Compound; Symmetry; Method; Result
PtBe11Se12; Pmna; r2SCANh; "unit cell volume 857.8 Å³; number of formula units Z 2"
Be15Ge16BiP32; P-4; HSE06; unit cell volume (Z = 1) 1141 Å³